Computed values

Y4PTeS2 in No. 10 was studied in r2SCAN, where its field gradient Vzz (P) equals -0.30 ×10²¹ V/m², its field gradient's asymmetry (P) equals 0.94, its field gradient Vzz (Te) equals 3.89 ×10²¹ V/m² and its field gradient's asymmetry (Te) equals 0.17. Ti2Ca2BaH14 in No. 139 was studied in r2SCAN, where its field gradient Vzz (Ba) equals 3.68 ×10²¹ V/m², its field gradient's asymmetry (Ba) equals 0.00, its quadrupole coupling size (Ba) equals 21.0 MHz, its highest NQR line (Ba) equals 10.5 MHz, its field gradient Vzz (Ca) equals -0.27 ×10²¹ V/m² and its field gradient's asymmetry (Ca) equals 0.00. Lu2EuF8 in No. 12 was studied in r2SCAN, where its field gradient Vzz (Eu) equals 7.22 ×10²¹ V/m², its field gradient's asymmetry (Eu) equals 0.33, its quadrupole coupling size (Eu) equals 158 MHz, its highest NQR line (Eu) equals 46.3 MHz, its field gradient Vzz (Lu) equals 10.4 ×10²¹ V/m² and its field gradient's asymmetry (Lu) equals 0.03. Within r2SCAN, In6Pt10Pd in No. 12 is found to have a field gradient Vzz (Pd) of 9.77 ×10²¹ V/m², a quadrupole coupling size (Pd) of 156 MHz and a highest NQR line (Pd) of 46.6 MHz.